Calculated properties

[hybrid HSE06, Reuss's bound at 300 K] PtGeO4 (space group P2/m): Reuss bulk modulus at 300 K by HSE06 = 262.5 GPa